Calculations on monoclinic RbMgVCl$_{6}$ (C2, #5) with r2SCAN+U+rVV10 yield a unit cell volume (18 atoms) of 502.9 Å³.
With rev-vdW-DF2, we obtain for Sb4Se3Te3 (Cm) a unit cell volume of 594.5 Å³ and a number of formula units Z of 2.
Calculations on tetragonal Mn$_{4}$AlSnGe (P4/nmm, #129) with r2SCAN yield a unit cell volume of 219.9 Å³, a number of atoms in the cell of 14 and a volume per atom of 15.71 Å³.
Calculations on L12 FePd$_{3}$ with PET-OMat-S (machine-learned potential) yield a unit cell volume (4 atoms) of 58.75 Å³ and a volume per atom of 14.69 Å³.